Calculated properties

Q: What does r2SCAN give for rocksalt lead sulfide?
A: The volume of the conventional unit cell is 213.2 Å³ and the number of atoms in the cell is 8.

Task: estimate the PBEsol result for AgNbO3 (Pm-3m).
Answer: volume of the conventional unit cell 61.52 Å³ and number of formula units Z 1